DFT (PBE) run on tetragonal RuPd2NiGe2 (space group P-4m2) finished: conventional cell volume = 88.41 Å³, number of formula units Z = 1
optB88-vdW run on Ca2ScAgTe4 (space group P2/m) finished: conventional cell volume = 236.8 Å³, number of atoms in the cell = 8
LAK run on spinel LiTi2O4 (space group Fd-3m) finished: conventional cell volume (56 atoms) = 601.4 Å³
DFT (r2SCAN) run on orthorhombic Al3SnCu2 (space group Fmm2) finished: conventional cell volume = 380.1 Å³, number of atoms in the cell = 24
DFT (r2SCAN) run on tetragonal W2Nb2Si7Ge (space group I4mm) finished: conventional cell volume = 340.1 Å³, number of atoms in the cell = 24
EAM (force field) run on rhombohedral Co4Pd (space group R-3m) finished: conventional cell volume (hexagonal axes, 15 atoms) = 181.1 Å³
DFT (r2SCAN) run on monoclinic BiO2 (space group C2/c) finished: conventional cell volume = 342.9 Å³, number of atoms in the cell = 24
rSCAN run on TiTaMoCo (space group F-43m) finished: conventional cell volume = 236.3 Å³, number of formula units Z = 4
DFT (r2SCAN) run on Mg2Zn16Ga (space group R3m) finished: conventional cell volume (hexagonal axes, 57 atoms) = 876.7 Å³
r2SCAN+rVV10 run on triclinic Ag3Cu3P2S8 (space group P1) finished: conventional cell volume = 302.4 Å³, number of atoms in the cell = 16
OFR2 run on rhombohedral La3Zn3Si2Ge (space group R32) finished: conventional cell volume (hexagonal axes) = 598.2 Å³, number of formula units Z = 3
GFN1-xTB (tight binding) run on monoclinic Sn2GeSi (space group C2/m) finished: conventional cell volume = 435.2 Å³, number of formula units Z = 4
rev-vdW-DF2 run on tetragonal ThOTe (space group P4/nmm) finished: conventional cell volume = 129.6 Å³, number of atoms in the cell = 6
SCAN+rVV10 run on Cs2BeO2 (space group I4/mmm) finished: conventional cell volume (Z = 2) = 237.0 Å³
DFT (PBEsol) run on BaNi3Si (space group P4/nmm) finished: conventional cell volume = 165.0 Å³, number of formula units Z = 2, volume per atom = 16.50 Å³
DFT (r2SCAN) run on monoclinic Li2PaF7 (space group C2/c) finished: conventional cell volume (40 atoms) = 472.0 Å³, volume per atom = 11.80 Å³
hybrid DFT (HSE06) run on orthorhombic CoRhAs2 (space group Pmn21) finished: conventional cell volume = 113.2 Å³, number of atoms in the cell = 8
SevenNet-l3i5+D3(BJ) (machine-learned potential) run on beta-Sb2Te3 (remark: doubtful: it relaxed to a cell whose proportions differ from the given one's by over 8%) finished: conventional cell volume (Z = 4) = 612.2 Å³
hybrid DFT (HSE06) run on orthorhombic LaInS2 (space group Pmma) finished: conventional cell volume (8 atoms) = 203.1 Å³
DFT (PBEsol) run on tetragonal Rb2HfBrI5 (space group I4mm) finished: conventional cell volume = 724.6 Å³, number of atoms in the cell = 18
HISS run on hexagonal VNi3 (space group P63/mmc) (remark: doubtful: a missing or small moment may come from starting with too little spin, or none) finished: conventional cell volume = 84.99 Å³, number of atoms in the cell = 8
r2SCAN+D4 run on orthorhombic Y2Te3 (space group Fddd) finished: conventional cell volume (Z = 16) = 2790 Å³
DFT (r2SCAN) run on monoclinic AgInSTe (space group Cc) finished: conventional cell volume = 462.8 Å³, number of formula units Z = 4
DFT (LDA) run on cubic K2SbNbO6 (space group Fm-3m) finished: conventional cell volume (40 atoms) = 491.6 Å³